KHo(CO3)2 [C2/c, #15] by DFT (r2SCAN) -> static dielectric constant 7.5
GaAl2PAs2 [I-4m2, #119] by DFT-PBEsol -> static dielectric constant 12.3
ScIn(BO3)2 [R-3, #148] by DFT (r2SCAN) -> static dielectric constant 10.8
Mg4As2O [I4/mmm, #139] by DFT (r2SCAN) -> static dielectric constant 27.5
PZT 75/25 (Pb4Zr3TiO12) [Cm, #8] by DFT (r2SCAN) -> static dielectric constant 54.0; vs expt.: PbZr0.75Ti0.25O3 (alloy): static permittivity = 380 (ceramic, doped with 1 mol% Nb2O5)
SeO2 [Cc] by r2SCAN and r2SCAN+rVV10 -> static dielectric constant 8.6
MgCd3TeSe3 [R3m, #160] by DFT-PBEsol (remark: doubtful) -> static dielectric constant 10.4
Co(BF4)F [C2/c, #15] by r2SCAN+U and HSE06 -> static dielectric constant 3.9